DFT results

Within r2SCAN + SOC, conduction electrons in monoclinic BiTeO₄ (Cc) is found to have a maximum PF/τ at 300 K of 12 ×10¹⁰ W/(m K² s), a maximum PF/τ at 600 K of 24 ×10¹⁰ W/(m K² s) and a maximum PF/τ at 900 K of 30 ×10¹⁰ W/(m K² s).

Within DFT (r2SCAN), monoclinic RbNdP₄O₁₂ (C2/c) (T = 600 K) is found to have a frequency at which the normalised accumulated lattice thermal conductivity for 100 nm crystallites reaches 50% of 56 cm^-1 and a frequency at which the normalised accumulated lattice thermal conductivity for 100 nm crystallites reaches 90% of 573 cm^-1.

cubic CdTe₂ (Pa3̄) was studied in G₀W₀@r2SCAN (with r2SCAN's spin-orbit coupling added), where its theoretical G0W0+SOC direct band gap equals 1.31 eV and its theoretical ΔEg (direct minus fundamental, SOC-corrected G0W0) equals 0.26 eV.

monoclinic Bi₂Se₃ (P2₁/m) was studied in r2SCAN+rVV10, where its valence-band separation Ev1 − Ev2 equals 0.25 eV.

Within r2SCAN+U, monoclinic BaCrF₄ (C2/m) is found to have an average QTAIM atomic volume of Ba of 24.4 Å^3, an average QTAIM atomic volume of Cr of 14.4 Å^3 and an average QTAIM atomic volume of F of 16.3 Å^3.

orthorhombic CaLaNi₄In₂ (Pmm2) was studied in DFT (r2SCAN), where its width of the hyperbolic region equals 0.00 eV and its average imaginary part of the interband relative permittivity (800–2500 nm) equals 41.

monoclinic BaSrIr₂Rh₄In₈ (P2/m) was studied in r2SCAN+SOC (remark: doubtful: it includes the strain energy of another functional's geometry), where its formation energy referenced to the R3̄m phases of BaIrRh₂In₄ and SrIrRh₂In₄ equals 1.286 meV/atom.

Within hybrid DFT (HSE06), trigonal C₂GeSi₉ (P3m1) is found to have an electronic density of states near the Fermi level (within about 0.4 eV) of 0.044 states/eV per atom, a G_VRH of 76.45 GPa, a modulus of elasticity (Hill average) of 186.5 GPa, a C11 of 205.8 GPa, a C12 of 55.73 GPa and a C13 of 46.59 GPa.

tetragonal YIrAs (I4₁md) was studied in DFT (r2SCAN), where its average Bader charge of Y equals 1.84 e, its average Bader charge of Ir equals -1.23 e and its average Bader charge of As equals -0.61 e.

monoclinic Sr₃Sc₂Bi₄ (C2/m) was studied in r2SCAN + SOC (remark: The undoped crystal's own electrons and holes change the coefficient by 10 μV/K or more up to 10¹⁸ per cm³ at 300 K, up to 10²⁰ at 600 K and up to 10²⁰ at 900 K, and the second set's often at heavier doping and lower temperature too. Those values hang on the gap, and on giving electrons and holes the same relaxation time. r2SCAN usually makes a gap too narrow), where its intrinsic S at T = 300 K (DOS scattering model) equals 403 μV/K, its intrinsic S at T = 600 K (DOS scattering model) equals 225 μV/K and its intrinsic S at T = 900 K (DOS scattering model) equals 158 μV/K.

amorphous HfSiON (32.3 at.% Hf, 2.8 at.% Si, 54.5 at.% O and 10.4 at.% N) was studied in r2SCAN+rVV10 (remark: a learned potential made the glass), where its harmonic lattice specific heat CV at 500 K equals 0.321 J g⁻¹ K⁻¹ and its harmonic lattice specific heat CV at 600 K equals 0.333 J g⁻¹ K⁻¹.

A complex of Hf replacing Al and Hf replacing Al (Hf_Al–Hf_Al) in wurtzite AlN was studied in PBE0, where its pair binding energy ((Hf_Al–Hf_Al)⁺² from Hf_Al⁺¹ + Hf_Al⁺¹, positive = bound) equals -0.56 eV, its pair binding energy ((Hf_Al–Hf_Al)⁺¹ from Hf_Al⁰ + Hf_Al⁺¹, positive = bound) equals 0.78 eV, its pair binding energy ((Hf_Al–Hf_Al)⁰ from Hf_Al⁰ + Hf_Al⁰, positive = bound) equals 1.31 eV, its pair binding energy ((Hf_Al–Hf_Al)⁻¹ from Hf_Al⁻¹ + Hf_Al⁰, positive = bound) equals 1.73 eV and its pair binding energy ((Hf_Al–Hf_Al)⁻² from Hf_Al⁻¹ + Hf_Al⁻¹, positive = bound) equals 1.64 eV.

FeAlF5 (Immm) was studied in r2SCAN+U (remark: without LO-TO splitting), where its highest-frequency Γ mode without LO–TO splitting equals 708 cm^-1.

Conduction electrons in tetragonal RbAgF₃ (I4/mcm) was studied in r2SCAN + SOC (remark: The undoped crystal's own electrons and holes change the coefficient by 10 μV/K or more up to 10²¹ per cm³ at 300 K, up to 10²¹ at 600 K and up to 10²¹ at 900 K, and the second set's often at heavier doping and lower temperature too. Those values hang on the overlap, and on giving electrons and holes the same relaxation time. r2SCAN can close a real gap. HSE06 gives these bands no gap), where its Seebeck coefficient α for a doping density of 1e+18/cm³ at 900 K equals -2 μV/K, its Seebeck coefficient α for a doping density of 1e+19/cm³ at 900 K equals -2 μV/K, its Seebeck coefficient α for a doping density of 1e+20/cm³ at 900 K equals -3 μV/K and its Seebeck coefficient α for a doping density of 1e+21/cm³ at 900 K equals -3 μV/K.

Within r2SCAN+rVV10, C10H10BrClN2OS (P-1) is found to have an elastic stiffness C11 of 14.3 GPa, an elastic stiffness C12 of 11.5 GPa, an elastic stiffness C13 of 11.0 GPa, an elastic stiffness C22 of 22.2 GPa, an elastic stiffness C23 of 5.4 GPa and an elastic stiffness C33 of 33.3 GPa.

tetragonal LaNiRhSnAs (P4/nmm) was studied in DFT (r2SCAN), where its abs(CQ) for Ni equals 4.37 MHz, its maximum nickel nuclear quadrupole resonance (NQR) frequency equals 2.18 MHz, its EFG tensor eigenvalue Vzz for Rh equals -2.35 ×10²¹ V/m², its rhodium electric field gradient (EFG) asymmetry parameter equals 0.00, its EFG tensor eigenvalue Vzz for Sn equals -10.2 ×10²¹ V/m² and its tin electric field gradient (EFG) asymmetry parameter equals 0.00.